Calculations on K2NiCl5 (P4/mmm) with r²SCAN+U+rVV10 yield a net moment per formula unit of 0.00 μB.

With r²SCAN+rVV10, we obtain for MgP2O6 (C2/c) a total magnetic moment of 0.00 μB per formula unit.